First-principles data

Compound	Symmetry	System	Functional	Result
barium magnesium gallium phosphide (Ba$_2$MgGa$_2$P$_4$)	C2/m, no. 12	Si-on-Ga substitution	HSE06	donor level (+1/0) above E$_v$ 0.90 eV; donor level (+1/0) below E$_c$ 0.01 eV
C6H8CuN6O8	P21/c	-	HSE06	computed direct band gap 3.83 eV
Ca2AgSbO6	P21/c	-	r²SCAN	shear modulus G 48 GPa; tensile modulus 126 GPa
hafnium gallium carbide (Hf$_2$GaC)	R$\bar{3}$m, no. 166	-	r²SCAN	net spin moment 0.00 μB per atom
Rb2SrCdSb2	P-4m2	-	PBEsol	formation energy -0.60 eV atom⁻¹
ZnSr$_2$TeS$_5$	Cmc2$_1$, no. 36	-	r²SCAN	Kurtz–Perry effective second-harmonic generation coefficient d$_{KP}$ 44.4 pm/V; d$_{max}$ for E(2ω) ∥ E(ω) 76.7 pm/V; Miller δ 0.131 pm/V
GaCu$_2$BSe$_4$	I$\bar{4}$, no. 82	-	r2SCAN+rVV10	formation energy -0.36 eV atom⁻¹
CuFeAlS4	P4122	-	r²SCAN	largest sphere-integrated spin magnetic moment 2.09 Bohr magnetons; mean spin-splitting energy over the uppermost 1 eV of the occupied bands 0.027 eV; average spin splitting in the lowest 1 eV of unoccupied states 0.028 eV; largest transport spin polarization 39 %; ΔE (lowest non-altermagnetic order minus lowest altermagnetic order) 0.6 meV per magnetic atom
Li3BiSe3S	Cm	-	r²SCAN	volume 25.0 Å³ per atom
Cs$_3$GeTeS$_3$	C2/m, no. 12	-	r²SCAN	net spin moment 0.00 μB per atom
1L arsenene/Pt (111) interface	-	-	r2SCAN+rVV10	unrelaxed interfacial cleavage energy 1.87 J/m^2; vertical separation d$_z$ at the interface 2.24 angstrom; contact work function 5.90 eV; change in vacuum level upon adsorption of the 2D material -1.21 eV
Ni$_2$Sn$_3$ intermetallic	P$\bar{3}$m1, no. 164	with the lattice vectors of Ni$_2$In$_3$	MACE-MPA-0 (machine-learned potential)	frequency of the lowest Γ-point optical mode (negative values denote imaginary frequencies) 57.71 cm⁻¹